| Crystal | Space group | Case | Theory | Depth of empty surface states below the conduction band minimum [eV] | Direction-averaged surface stress (tensile positive) [N/m] |
|---|---|---|---|---|---|
| LiUN2 | I41/amd | (103) surface, ending in U over N | DFT-r2SCAN | 0.18 | 1.2 |
| Ni(BF4)F | C2/c | (100) surface, ending in F over NiBF3 | r²SCAN+U | 0.63 | 0.2 |